First-principles data

Ta2CoAl8(112) slab (P4/mmm), no spin by r2SCAN → work function 4.31 eV
Sc3AgIn2 (P4/mmm), (110) surface, 4.7 Å film by r2SCAN → work function 3.71 eV
KBi2(331) slab (Fd-3m) by r²SCAN+rVV10 → work function 3.14 eV
SmGa2(11-22) slab (P6/mmm) by r2SCAN → work function 3.90 eV